DFT results

Compound  Symmetry  Functional  Remark  Result
Zr4AlN3  Pm-3m  DFT (LDA)  -  unit-cell volume 107.3 Å³; number of formula units Z 1
CaMg2Sb2  C2/m  PET-OMAD-S (machine-learned potential)  -  unit-cell volume (10 atoms) 276.9 Å³
Hg  P6/mmm  DFT (r2SCAN)  -  unit-cell volume (3 atoms) 81.18 Å³; volume per atom 27.06 Å³
CsNa3Tl2I6  C2/m  r2SCAN+rVV10  -  unit-cell volume 941.5 Å³; number of atoms in the cell 24
PtAlP  F-43m  DFT (r2SCAN)  -  unit-cell volume 196.7 Å³; number of atoms in the cell 12
β-ZrNCl  -  rev-vdW-DF2  -  unit-cell volume (hexagonal axes, 18 atoms) 311.8 Å³
Zr3CuAu5Al3  Imm2  DFT-PBEsol  -  unit-cell volume 411.7 Å³; number of atoms in the cell 24
SrZnO2  R-3m  rigid-ion Morse (force field)  doubtful: it relaxed to a cell whose proportions differ from the given one's by over 8%  unit-cell volume (hexagonal axes) 235.9 Å³; number of atoms in the cell 12
MgZnO2  Ama2  rigid-ion Morse (force field)  -  unit-cell volume 396.0 Å³; number of atoms in the cell 32
BaV2O6  C2/m  DFT-PBEsol  -  unit-cell volume (Z = 2) 321.4 Å³
TiWSi  P4/nmm  DFT (LDA)  -  unit-cell volume (Z = 2) 90.26 Å³
cubic perovskite SrZrO3  -  DFT (LDA)  -  unit-cell volume (5 atoms) 68.92 Å³; volume per atom 13.78 Å³
SrSnP2O8  C2/m  DFT-PBEsol  -  unit-cell volume (Z = 2) 319.9 Å³
In5Sn  R32  DFT-PBEsol  -  unit-cell volume (hexagonal axes, 18 atoms) 466.0 Å³
CsCl-type NiAl  -  DFT (LDA)  -  unit-cell volume 22.79 Å³; number of formula units Z 1
Ba2GeBi2  C2/m  DFT (r2SCAN)  -  unit-cell volume (Z = 4) 751.9 Å³